Simulation summary

SevenNet-l3i5 (machine-learned potential) gives BiLi6Sb (C2/m) a highest zone-centre vibration of the computed cell of 400.6 cm⁻¹ and an energy of mixing from Li3Bi and Li3Sb in the P63/mmc structure of 0.637 meV/atom. PET-OMat-S (machine-learned potential) gives HfN4TiZn2 (P2/m) a highest zone-centre vibration of the computed cell of 656.5 cm⁻¹.